| Formula | Space group | System | Functional | Result | expt. |
|---|---|---|---|---|---|
| BaCoO₃ (barium cobaltite) | No. 194 | - | DFT-r2SCAN | D_calc 6.60 g/cc; energy relative to competing phases 96 meV atom⁻¹; E_coh 5.01 eV per atom; density of states at the Fermi energy 0.72 per eV per atom | BaCoO3 (BaNiO3 type, P63/mmc): density = 6.1 g/cm³ |
| rubidium manganese chromium oxide RbMn₃CrO₈ | No. 164 | - | r2SCAN+rVV10 | E_form -2.16 eV per atom | - |
| AlNb2O2(PO4)3 | P1 | - | DFT-r2SCAN | cell volume per atom 16.1 A^3/atom | - |
| lithium silver gold sulfide Li₂AgAuS₂ | No. 15 | - | DFT-PBEsol | E_form -0.71 eV per atom | - |
| lithium strontium rhodium hydride LiSr₂RhH₄ | No. 139 | - | DFT-r2SCAN | net magnetic moment μ 0.00 Bohr magnetons per atom | - |
| barium zinc nitride Ba₂ZnN₂ | No. 139 | - | DFT-r2SCAN | theoretical energy band gap 0.73 eV | - |
| sodium zirconium sulfide Na₂ZrS₃ | No. 12 | - | DFT-HSE06 | theoretical Eg (direct) 2.85 eV | - |
| lead hafnium fluoride PbHfF₇ | No. 6 | - | DFT-PBE | net magnetic moment μ 0.00 Bohr magnetons per atom | - |
| ZnIn₂S₄ (ZIS) | No. 7 | - | r2SCAN+rVV10 | net magnetic moment μ 0.00 Bohr magnetons per atom | - |
| SrCdGe | Pnma | - | DFT-r2SCAN | shear modulus G 30.5 GPa; Young's modulus of elasticity 76 GPa | - |
| rubidium lithium oxide RbLiO | No. 62 | - | DFT-HSE06 | theoretical Eg (direct) 3.91 eV | - |
| Ba2CuO2Cl | R-3m | +1.5% uniaxial strain along [0001], other dimensions held | PET-MAD-S 1.6 (machine-learned potential) | lowest zone-centre optic mode frequency (negative when imaginary) 54.13 1/cm | - |
| thallium calcium oxide Tl₂CaO₄ | No. 63 | - | DFT-r2SCAN | D_calc 8.78 g/cc; energy relative to competing phases -1 meV atom⁻¹; E_coh 4.01 eV per atom | - |
| ordered Sr₀.₅Ca₀.₅Ga₃ | No. 119 | - | r2SCAN+rVV10 | energy relative to competing phases 26 meV atom⁻¹; density of states at the Fermi energy 0.26 per eV per atom | - |
| Y₂NiAu intermetallic | No. 38 | no spin | DFT-r2SCAN | E_form -0.64 eV per atom | - |
| CaSc₂O₄ (calcium scandate) | No. 227 | - | DFT-HSE06 | theoretical energy band gap 5.58 eV | - |